We ran r2SCAN+U+rVV10 on ScCrO2Br2 (space group Pmm2, orthorhombic) and found that its energy above hull is 58 meV/atom and its density is 4.26 g/cm³. When K4Y3BiSe8 (space group R-3m) is calculated with r2SCAN+rVV10, the energy above hull is 1 meV/atom, the cohesive energy is 4.33 eV/atom, the density is 4.54 g/cm³ and the formation energy with spin-orbit coupling is -1.755 eV/atom. We ran r2SCAN meta-GGA on AgBiPdS3 (space group P212121, orthorhombic) and found that its energy above hull is 13 meV/atom, its cohesive energy is 3.38 eV/atom, its density is 6.52 g/cm³ and its formation energy with spin-orbit coupling is -0.313 eV/atom. We ran r2SCAN+rVV10 on RbTlSe (space group P21/m, monoclinic) and found that its energy above hull is 13 meV/atom, its cohesive energy is 2.83 eV/atom, its density is 5.58 g/cm³ and its formation energy with spin-orbit coupling is -0.848 eV/atom.